- gallium nitride GaN, Ti$_{\mathrm{Ga}}$ defect: DFT-HSE06 (remark: further charges may be stable) emission width at 300 K (hole capture at charge 0) 0.58 eV